At the r2SCAN with HSE06's shift level, a-Ta2O5-GeO2 (molar ratio 40.8:59.2) (remark: a learned potential made the glass) shows a computed Tauc optical gap of 5.001 eV and a n (λ = 633 nm) of 1.924. At the r2SCAN with HSE06's shift level, a-HfO2-SiO2-Al2O3 (molar ratio 69.1:26.2:4.7) (remark: a learned potential made the glass) shows a computed Tauc optical gap of 5.746 eV and a n (λ = 633 nm) of 1.933. According to r2SCAN with HSE06's shift, amorphous Zr60Hf25Al15 oxide (remark: a learned potential made the glass) has a computed Tauc optical gap of 5.349 eV and a n (λ = 633 nm) of 2.099. At the r2SCAN with HSE06's shift level, a-Si0.63Y0.37O1.06N0.5 (remark: a learned potential made the glass) shows a computed Tauc optical gap of 4.831 eV and a n (λ = 633 nm) of 1.868. At the r2SCAN with HSE06's shift level, a-ZrO2-HfO2-Al2O3 (molar ratio 44.8:40.2:14.9) (remark: a learned potential made the glass) shows a computed Tauc optical gap of 5.296 eV and a n (λ = 633 nm) of 2.048. According to r2SCAN with HSE06's shift, amorphous Y94Si6 oxide (remark: a learned potential made the glass) has a computed Tauc optical gap of 5.186 eV and a n (λ = 633 nm) of 1.966. At the r2SCAN with HSE06's shift level, a-Al2O3-Nb2O5-MgO-HfO2 (molar ratio 28.8:22.7:27.3:21.2) (remark: a learned potential made the glass) shows a computed Tauc optical gap of 4.449 eV and a n (λ = 633 nm) of 1.924. According to r2SCAN with HSE06's shift, amorphous Al55Si26B19 oxide (remark: a learned potential made the glass) has a computed Tauc optical gap of 6.330 eV and a n (λ = 633 nm) of 1.578. At the r2SCAN with HSE06's shift level, a-Se29Te27S26Ge18 (remark: a learned potential made the glass; this method failed a lab check: Tauc gap, between like materials) shows a computed Tauc optical gap of 1.024 eV. According to r2SCAN with HSE06's shift, a-HfO2-Al2O3-La2O3 (molar ratio 64.9:27:8.1) (remark: a learned potential made the glass) has a computed Tauc optical gap of 5.756 eV and a n (λ = 633 nm) of 1.933. At the r2SCAN with HSE06's shift level, a-TiO2-Sc2O3-SiO2 (molar ratio 69:14.9:16.1) (remark: a learned potential made the glass) shows a computed Tauc optical gap of 4.343 eV and a n (λ = 633 nm) of 2.166. At the r2SCAN with HSE06's shift level, amorphous Ge74Bi20Al6 oxide (remark: a learned potential made the glass) shows a computed Tauc optical gap of 4.605 eV and a n (λ = 633 nm) of 1.842. According to r2SCAN with HSE06's shift, amorphous Zn52Ge21W20Si7 oxide (remark: a learned potential made the glass) has a computed Tauc optical gap of 4.31 eV and a n (λ = 633 nm) of 1.859. According to r2SCAN with HSE06's shift, a-Hf0.47Si0.24La0.17Y0.12O1.54N0.21 (remark: a learned potential made the glass) has a computed Tauc optical gap of 4.396 eV and a n (λ = 633 nm) of 2.020. According to r2SCAN with HSE06's shift, amorphous Ta94Si6 oxide (remark: a learned potential made the glass) has a computed Tauc optical gap of 4.713 eV and a n (λ = 633 nm) of 2.059. According to r2SCAN with HSE06's shift, amorphous B39Al34Si27 oxide (remark: a learned potential made the glass) has a computed Tauc optical gap of 6.847 eV and a n (λ = 633 nm) of 1.515. At the r2SCAN with HSE06's shift level, a-HfO2-ZrO2-SrO (molar ratio 61:23:16) (remark: a learned potential made the glass) shows a computed Tauc optical gap of 5.368 eV and a n (λ = 633 nm) of 2.058.